## CaSnTeO6 in P312, no. 149
r2SCAN shifted to the HSE06 gap results
threshold energy for direct absorption of 1 per micrometer: 4.96 eV
computed optical absorption onset relative to E_g: 0.37 eV
threshold energy for direct absorption of 10 per micrometer: 5.69 eV
589 nm absorption coefficient due to k-conserving transitions: 0.00 per μm
photovoltaic efficiency limit of a 0.5 μm film from direct optical transitions: 0.0 %

## scandium rhodium silver boride (Sc2Rh4Ag2B) in I4/mmm, no. 139
LDA results
density of states within about 0.4 eV of the Fermi energy: 0.394 states/eV per atom